Simulation summary

According to DFT-HSE06, a (1 0 1) slab of Ba2CuWO6 [I4/mmm] (a half-occupied layer of Cu termination above BaO2, from the bulk band edges) has a valence band maximum below the vacuum level of 5.60 eV. According to DFT-HSE06, the (010) surface of Mg4Te3S [Pmn21] (ending in Mg2Te2 over MgS, from the bulk band edges) has a valence band maximum below the vacuum level of 6.53 eV. According to DFT-r2SCAN, a (1 0 0) slab of SrGa2O4 (strontium gallate) [Ama2] (SrO termination above GaO, from the bulk band edges) has a valence band maximum below the vacuum level of 6.25 eV. At the DFT-HSE06 level, a (1 0 1) slab of Ca2FeO3Cl [P4/nmm] (O termination above Fe, from the bulk band edges) shows a valence band maximum below the vacuum level of 6.07 eV. At the r²SCAN+rVV10 level, a (1 0 0) slab of SiTeSe [I2_12_12_1] shows a valence band maximum below the vacuum level of 5.38 eV. According to DFT-HSE06, the (001) surface of Ca2MnWO6 [P21/c] (ending in O over 2 Ca, from the bulk band edges) has a valence band maximum below the vacuum level of 4.20 eV. At the DFT-r2SCAN level, a (0 0 1) slab of K2Zn3Se4 [Ibam] shows a valence band maximum below the vacuum level of 3.12 eV. At the r²SCAN+rVV10 level, a (1 2 0) slab of Pb7SnTe8 [P-1] shows a valence band maximum below the vacuum level of 4.61 eV.